First-principles data

Li-Tl compound Li5Tl2 in R-3m | r2SCAN meta-GGA | width of the photon-energy range with hyperbolic dispersion: 0.00 eV | average interband ε₂ between 800 and 2500 nm: 25
Ba-Ir-In compound BaIr2In8 in C2/m | r2SCAN meta-GGA | width of the photon-energy range with hyperbolic dispersion: 0.00 eV | average interband ε₂ between 800 and 2500 nm: 34